| Crystal | Space group | Case | Theory | Remark | Surface energy per unit area [J/m^2] |
|---|---|---|---|---|---|
| hexagonal nickel nitride | - | (11-21) facet, outermost layer half a layer of N, subsurface 3 Ni | DFT (r2SCAN) | - | 1.73 |
| BiIn3Pb2S8 | C2/m | (110) facet | DFT (r2SCAN) | - | 0.31 |
| cubic Laves phase Mo2Zr | - | (110) facet, outermost layer half a layer of Mo, subsurface ZrMo | DFT (r2SCAN) | - | 2.78 |
| Au4Cr | I4/m | (301) facet | DFT (r2SCAN) | - | 1.19 |
| AgAs2Tb | Pnma | (001) facet, outermost layer As, subsurface TbAgAs | DFT (r2SCAN) | - | 1.24 |
| BeHg3Te4 | P-43m | (310) facet | r2SCAN+rVV10 | perhaps lowered by a distortion | 0.33 |
| Fe3N2 | Pnma | (001) facet, 11.0 Å thick film | DFT-PBEsol | - | 2.11 |
| CaCd5O8Pb2 | I4/mmm | (001) facet | DFT (r2SCAN) | - | 0.23 |
| AsBi3S3 | P21/m | (010) facet, 8.2 Å thick film | hybrid DFT (HSE06) | - | 0.23 |
| Ba6CuPt | Amm2 | (104) facet | DFT (r2SCAN) | - | 0.30 |
| AlGa3Sb4 | P-43m | (100) facet | r2SCAN+rVV10 | - | 0.86 |
| Bi4O4Se3 | Cm | (20-1) facet | DFT (r2SCAN) | may be polar | 0.43 |
| AsCa2 | I4/mmm | (101) facet, outermost layer half a layer of Ca, subsurface Ca and As | r2SCAN+rVV10 | - | 0.73 |
| InAl2N3 | Cmc21 | (310) surface | DFT (r2SCAN) | - | 2.05 |
| Co2FeGa | Fm-3m | (110) surface, ending in Co2FeGa over Co2FeGa | DFT (r2SCAN) | - | 2.23 |
| ThRu2P2 | P3221 | (10-11) surface | DFT (r2SCAN) | - | 1.53 |